Calculated properties

According to r2SCAN meta-GGA, Nb2Pd8In [C2/m, no. 12] has a states at the Fermi level of 0.56 per eV per atom.

At the r2SCAN meta-GGA level, the (100) surface of Ru5Al4Ge [P4/mmm] (ending in Al4Ge over 5 Ru) shows a work function of 3.49 eV.

According to r2SCAN meta-GGA, ErMoO4Cl [C2/m, no. 12] has a formation energy of -2.75 eV per atom.

At the r2SCAN meta-GGA level, GdInO3 [P63cm] shows a vibrational free energy (50 K) of 57 meV/atom, a vibrational free energy (100 K) of 55 meV/atom, a vibrational free energy (200 K) of 44 meV/atom, a vibrational free energy (298 K) of 25 meV/atom, a vibrational free energy (600 K) of -72 meV/atom and a vibrational free energy (1000 K) of -256 meV/atom.

At the r2SCAN meta-GGA level, FeNbGe2 [Pmmn] (spins up-down-up-down) shows a net magnetic moment of 0.00 μB per atom.

At the r2SCAN meta-GGA level, Ca2MnCu3Ge4 [P-4m2] shows a plasma frequency of 5.00 eV, a rms Fermi velocity of 7.04 ×10⁵ m/s, a resistivity times mean free path of 15.5 ×10⁻¹⁶ Ω m², a lowest plasma frequency of 3.53 eV, a highest plasma frequency of 5.59 eV and a resistivity times mean free path along best axis of 12.5 ×10⁻¹⁶ Ω m².

According to r²SCAN+rVV10, C16H13BrOS [Cc, no. 9] has a formation energy of -0.04 eV per atom.

At the r²SCAN with HSE06 band edges level, a Li atom occupying a Mg lattice site (Li_{Mg}) in MgCN2 [R-3m, no. 166] (remark: further charges may be stable) shows an emission width at 300 K (electron capture at charge 0) of 0.54 eV.

According to r²SCAN+rVV10, Rb2U2SnSe6 [C2/m] has a field gradient Vzz (Rb) of -4.01 ×10²¹ V/m², a field gradient's asymmetry (Rb) of 0.42, a quadrupole coupling size (Rb) of 12.9 MHz, a highest NQR line (Rb) of 6.65 MHz, a field gradient Vzz (Sn) of -2.01 ×10²¹ V/m² and a field gradient's asymmetry (Sn) of 0.34.

According to r²SCAN+rVV10, La2Sc2BiSb [I4mm, no. 107] has a magnetisation of 0.24 T and a spin polarisation at Fermi level of 26 %.

At the r2SCAN meta-GGA level, Sr2RhZn2 [C2/m, no. 12] shows a reflectance (450 nm) of 54 %, a reflectance (550 nm) of 58 %, a reflectance (633 nm) of 56 % and a reflectance (650 nm) of 54 %.

At the SevenNet-0 (machine-learned potential) level, Pd2Pt2NiCu3 [P4mm, no. 99] (superlattice period 1 + 1) shows a bulk modulus of 188 GPa.

At the HSEsol level, delta′-LiAl3 [Pm-3m, no. 221] shows an isotropic shear modulus of 48.4 GPa, an isotropic Young's modulus of 118 GPa, an isotropic Poisson's ratio of 0.217, an elastic constant C11 of 151 GPa, an elastic constant C12 of 28.6 GPa and an elastic constant C13 of 28.6 GPa.

At the r²SCAN+rVV10 level, Ba2SrI6 [P-62m, no. 189] (for T = 300 K) shows a lattice thermal conductivity of 0.54 W/(m K), an isotopically pure lattice thermal conductivity of 0.54 W/(m K), a lattice thermal conductivity in 100 nm grains of 0.49 W/(m K), a lattice thermal diffusivity of 0.53 mm²/s, an isochoric heat capacity of 1.03 MJ/(m³ K) and a heat capacity weighted anharmonic linewidth percent of frequency of 5.4.

At the r2SCAN meta-GGA level, CaY3Mn4Si4 [P4mm, no. 99] shows a mean Bader basin volume (Ca) of 14.0 Å³, a mean Bader basin volume (Y) of 17.5 Å³, a mean Bader basin volume (Mn) of 14.3 Å³ and a mean Bader basin volume (Si) of 27.9 Å³.

At the r2SCAN meta-GGA level, Y3IrPt2Zn3 [P-62m, no. 189] shows a formation energy of -0.93 eV per atom.

At the r2SCAN meta-GGA level, TiFeGe [P-62m, no. 189] shows a largest atomic moment of 2.29 μB, a magnetisation of 0.00 T, a size of the spin polarisation at Fermi level of 0.00 % and a lead of parallel spins over the best other order of -79 meV per magnetic atom.

At the r2SCAN meta-GGA level, Cu2ZnSiO4 [C2/m] shows a mean electron effective mass of 0.54 electron masses.

According to r2SCAN meta-GGA, Ca3Y2ScSe6 [C2/m, no. 12] has a mean Bader charge (Ca) of 1.43 e, a mean Bader charge (Y) of 1.77 e, a mean Bader charge (Sc) of 1.62 e and a mean Bader charge (Se) of -1.57 e.

According to r²SCAN+rVV10, PdSi(111) [Pnma]/NiSi2(111) [Fm-3m] has a work of separation of 2.24 J/m², a shortest distance across of 2.28 Å and a contact potential of -0.12 eV.

At the r²SCAN+rVV10 with HSE06 band edges level, an O vacancy defect (Vac_{O}) in Ca4Bi2O [I4/mmm, no. 139] (remark: further charges may be stable) shows a unpaired electrons (charge +1) of 1 and a unpaired electrons (charge 0) of 0.00.

At the r2SCAN meta-GGA level, La4CoTe [C2/c, no. 15] shows a density of 6.33 g/cm³.

According to DFT (PBEsol), Er2BiN2 [I4/mmm] has a formation energy of -0.88 eV per atom.

At the r2SCAN meta-GGA level, Y2O2Se [P6_3/mmc, no. 194] shows an energy above hull of 0.0 meV/atom, a cohesive energy of 6.71 eV/atom and a density of 5.53 g/cm³.

At the r2SCAN meta-GGA level, LaMoON2 [P2_1/c, no. 14] shows a formation energy of -1.78 eV per atom.

According to MS-B86bl, V4InGeN2 [P-6m2] (remark: doubtful: it includes the strain energy of another functional's geometry) has a formation energy of -0.62 eV per atom.

According to r²SCAN+rVV10, C14H24CuN2O10S4 [P-1, no. 2] has an elastic constant (C44) of 9.1 GPa, an elastic constant (C55) of 10.6 GPa, an elastic constant (C66) of 4.8 GPa, an elastic constant (C14) of 0.3 GPa, an elastic constant (C15) of 1.1 GPa and an elastic constant (C16) of 1.2 GPa.

According to r²SCAN+rVV10, MgNi2Bi4 [Cmcm] has a mean Bader charge (Mg) of 1.53 e, a mean Bader charge (Ni) of -0.55 e and a mean Bader charge (Bi) of -0.11 e.

According to r2SCAN meta-GGA, Mg6In5Ga [Cmmm, no. 65] has a states at the Fermi level of 0.37 per eV per atom.

According to revTPSS, LuRuZn2 [I4/mmm, no. 139] (remark: doubtful: it includes the strain energy of another functional's geometry) has a formation energy of -0.40 eV per atom.

According to r²SCAN+U, a neutral Cr vacancy defect (Vac_{Cr}) in NiCr2O4 [Ima2, no. 46] (lattice site 4a (0 0 0.5), μ_Cr at the Cr-rich limit) has a formation energy of 6.53 eV.

At the r²SCAN+U level, Fe10O11F9 [P1, no. 1] shows an electrons per atom (filled shells, Fe 3d) of 5.6, a band centre from the valence band top (filled shells, Fe 3d) of -5.78 eV, an electrons per atom (filled shells, O 2p) of 5.1, a band centre from the valence band top (filled shells, O 2p) of -2.65 eV, an electrons per atom (filled shells, F 2p) of 5.7 and a band centre from the valence band top (filled shells, F 2p) of -4.51 eV.